DFT results

| crystal | space group | theory | result |
|---|---|---|---|
| TaNb14Zn | P4/mmm | DFT-r2SCAN | ρλ product along the least favorable axis 7.73 ×10⁻¹⁶ Ω m² |
| NiBi2 | Pnma | r2SCAN+rVV10 | ρλ product along the least favorable axis 34.3 ×10⁻¹⁶ Ω m² |
| EuMgSi | Pnma | DFT-r2SCAN | ρλ product along the least favorable axis 84.7 ×10⁻¹⁶ Ω m²; spin polarisation of the current 100 % |
| Ni12Pt2Si7 | P-6 | DFT-r2SCAN | ρλ product along the least favorable axis 18.5 ×10⁻¹⁶ Ω m² |
| La6RuSn2 | P-62m | DFT-r2SCAN | ρλ product along the least favorable axis 32.0 ×10⁻¹⁶ Ω m²; spin polarisation of the current 11 % |
| La5RuPt2 | C2/m | DFT-r2SCAN | ρλ product along the least favorable axis 30.0 ×10⁻¹⁶ Ω m² |
| PtAuAl2 | P4mm | DFT-r2SCAN | ρλ product along the least favorable axis 14.9 ×10⁻¹⁶ Ω m² |
| NbSe5 | Cmcm | r2SCAN+rVV10 | ρλ product along the least favorable axis 370 ×10⁻¹⁶ Ω m² |